Formula & Symmetry & Method & Remark & Result \\
\hline
RePtS$_{3}$Se & P3m1, No. 156 & rVV10 & another spin order may be lower & total magnetic moment 0.89 μB/formula unit \\
YCr$_{2}$GeSi & I4mm, No. 107 & PBEsol+SOC & not the ground state & total spin moment per formula unit 1.13 μB \\
Fe3Co3Ni & Fmm2 & PBEsol & another spin order may be lower & net moment m per formula unit 12.64 μ_B \\
FeAu2Sb & I4/mmm & HSE06 & not the ground state & net moment m per formula unit 3.56 μ_B \\
CsYCdSe$_{3}$ & Cmcm, No. 63 & r2SCAN & - & total spin moment per formula unit 0.00 μB \\
Sr$_{2}$MgP$_{2}$ & Cmc2$_{1}$, No. 36 & HSE06 & - & total spin moment per formula unit 0.00 μB \\
MoCdInF$_{6}$ & P312, No. 149 & mBEEF & another spin order may be lower & magnetic moment per formula unit 3.00 μB \\
GdScF$_{6}$ & Imma, No. 74 & PBE & - & magnetic moment 0.00 μB/formula unit \\
ThPaPt$_{4}$ & I4mm, No. 107 & r2SCAN & - & total spin moment 0.00 μB/formula unit \\
PbCu$_{7}$Sb$_{8}$F$_{48}$ & Fm$\bar{3}$m, No. 225 & r2SCAN & - & total magnetic moment 0.00 μB per formula unit \\
Sr$_{2}$MnPt$_{4}$Ge$_{3}$ & P$\bar{4}$m2, No. 115 & r2SCAN & - & net magnetic moment 0.00 μB per formula unit \\
MnCuAs & Pnma, No. 62 & r2SCAN & - & magnetic moment 0.00 μB/formula unit \\
NbCo$_{2}$Ni & R$\bar{3}$m, No. 166 & PBEsol & - & magnetic moment 0.42 μB per formula unit \\
HfS$_{2}$ & P$\bar{3}$m1, No. 164 & r2SCAN & - & magnetic moment 0.00 μB/formula unit \\
Bi$_{2}$W$_{3}$O$_{10}$(TeO$_{3}$)$_{2}$ & C2/c, No. 15 & r²SCAN+rVV10 & - & total magnetic moment 0.00 μB per formula unit \\
LiZnN & F-43m & r²SCAN+rVV10 & - & magnetic moment per formula unit 0.00 μB \\